Computed values

| Crystal | Symmetry | System | Theory | Remark | ΔH_f [eV/atom] | lab value |
|---|---|---|---|---|---|---|
| PbCsAsS₄ | P2₁, #4 | - | r2SCAN+rVV10 | - | -0.69 | - |
| Al₅Os₆Mn | Cmmm, #65 | - | AM05 | doubtful: it includes the strain energy of another functional's geometry | -0.29 | - |
| GaZnSr₄ | P1̄, #2 | - | r2SCAN | - | -0.20 | - |
| pyridine iodine monochloride | P2₁/m, #11 | - | r2SCAN+rVV10 | - | -0.10 | - |
| Magnéli phase V5O9 | P-1 | - | r2SCAN | - | -2.69 | formation enthalpy = -3380.4 kJ/mol (298 K) |
| CaGeTe₂ | P4/mmm, #123 | - | r2SCAN | - | -0.90 | - |
| CsPu3F9 | Amm2 | - | r2SCAN | - | -3.77 | - |
| Sr₄GeTeI₂ | P2/m, #10 | - | r2SCAN+rVV10 | - | -1.51 | - |
| TlCs₂As | Amm2, #38 | - | RPA@r2SCAN | - | -0.39 | - |
| PdNiMgSrSi₂ | P2/c, #13 | 2 + 2 superlattice | PBEsol | - | -0.61 | - |
| Ta₂TiScC₄ | P2/m, #10 | - | r2SCAN | - | -0.86 | - |
| Pt₈CuMn | P4/m, #83 | - | PBEsol | not the ground state | -0.13 | - |
| AlSc₂ | P6₃/mmc, #194 | - | rev-vdW-DF2 | - | -0.36 | - |
| rocksalt cadmium telluride | - | - | r2SCAN+rVV10 | - | -0.40 | CdTe (F-43m): formation enthalpy = -92.5 kJ/mol (single crystal, 298 K) |
| AlNiPtCo₂Si | I2₁2₁2₁, #24 | - | LDA | - | -0.27 | - |
| LaBaSi₂ | Cmcm, #63 | - | r2SCAN | - | -0.67 | - |
| CuGePS | Pca21 | - | r2SCANh | - | -0.31 | - |
| AgMgSrBa | Amm2, #38 | - | r2SCAN | - | -0.13 | - |
| CaScPt2Al | I-4m2 | - | HSE06 | doubtful: it includes the strain energy of another functional's geometry | -1.13 | - |
| Tl₂CsIF₂ | P2₁/m, #11 | - | r2SCAN+rVV10 | - | -1.84 | - |
| InSn3Bi | P21/m | - | r2SCAN+rVV10 | - | 0.11 | - |
| ZnFeTi₆ | I4/mmm, #139 | - | r2SCAN | - | -0.05 | - |
| SnCdRb₂Te₄ | I4̄2m, #121 | - | LDA | doubtful: it includes the strain energy of another functional's geometry | -0.62 | - |
| WLi₂Br₆ | R3̄, #148 | - | r2SCAN+U+rVV10 | - | -1.10 | - |